Simulation summary

rhombohedral CoMo [R-3m] by WC => total magnetic moment per formula unit 0.00 μB
tetragonal AgBe2InTe4 [I-42m] by HSE06+D3 => magnetic moment per formula unit 0.00 μB